1. AgHfO(AsO4) in C2/c: r2SCAN meta-GGA ΔE$_{hull}$ 22 meV per atom, cohesive energy per atom 5.34 eV per atom, crystal density 6.63 g cm⁻³, formation energy with SOC -2.052 eV per atom
2. amorphous Zn78Ga12Al10 oxide: r2SCAN+rVV10 (remark: a learned potential made the glass) harmonic lattice specific heat C$_V$ at 100 K 0.239 J g⁻¹ K⁻¹, harmonic lattice specific heat C$_V$ at 150 K 0.339 J g⁻¹ K⁻¹, harmonic lattice specific heat C$_V$ at 200 K 0.416 J g⁻¹ K⁻¹, harmonic lattice specific heat C$_V$ at 250 K 0.472 J g⁻¹ K⁻¹, harmonic lattice specific heat C$_V$ at 300 K 0.513 J g⁻¹ K⁻¹, harmonic lattice specific heat C$_V$ at 400 K 0.565 J g⁻¹ K⁻¹
3. GaCr$_2$Te$_4$ in Fd$\bar{3}$m: r2SCAN+rVV10 Ga magnetic moment 0.05 μ_B, Cr magnetic moment 3.37 μ_B, Te magnetic moment -0.11 μ_B
4. Na$_3$LiMn$_2$O$_6$ in C2/m: r2SCAN+U shifted to the HSE06 gap index of refraction at 589 nm almost perpendicular to the ab-plane 2.09, refractive index n at 3° from [100] (λ = 589 nm) 2.30, b-axis refractive index at 589 nm 2.32
5. Rh5InGa4 in P4/mmm: r2SCAN meta-GGA unscreened Drude plasma energy 4.80 eV, lowest principal unscreened plasma frequency 4.74 eV, lowest-energy plasmon 19.04 eV, solar absorptance α$_s$ (opaque) 46 %, luminous transmittance T$_{lum}$ for a 10 nm thin film 29 %, spectral width of the hyperbolic regime 0.00 eV
6. ZrTa$_2$N in P4/nmm: r2SCAN meta-GGA N NQCC (absolute value) 1.09 MHz, highest nuclear quadrupole resonance frequency of nitrogen 0.815 MHz
7. TiFe14Ga in Cmmm: r2SCAN meta-GGA Ti-3d N(E$_F$) per eV per Ti atom 0.35, Fe-3d N(E$_F$) per eV per Fe atom 0.49, Ga-4s N(E$_F$) per eV per Ga atom 0.032, Ga-4p N(E$_F$) per eV per Ga atom 0.34
8. BiTeI (bismuth tellurium iodide) in P2$_1$/m, tellurium vacancy (V$_{Te}$): DD-RSH-CAM (remark: further charges may be stable) (2+/0) defect level above the top of the valence band 0.62 eV, (2+/0) defect level below the bottom of the conduction band 1.19 eV, (0/2-) defect level above the top of the valence band 1.29 eV, (0/2-) defect level below the bottom of the conduction band 0.52 eV